Calculated properties

When C28H2O10N28S4 in P-1 is calculated with HSE06+D3, the computed Eg (direct) is 3.39 eV, the mass density is 1.86 g cm⁻³ and the E_compound − E_competing phases is 476 meV/atom. We ran r2SCAN+U on NaCeSn₂Cl₈ in #2 and found that its Ce local moment is 0.99 Bohr magnetons. When NaCl-type YbSe is calculated with HSE06, corrected for spin-orbit coupling, the formation enthalpy is -2.13 eV atom⁻¹. In experiments on it, the formation enthalpy is -443.9 kJ/mol (298 K, mean of second and third law, EuSe thermal functions used, Knudsen weight loss). When a (111)-oriented Fe₂Rh₆B surface in #225 (film 8.9 angstroms in thickness) is calculated with HSE06, the computed band-gap energy is 0.00 eV.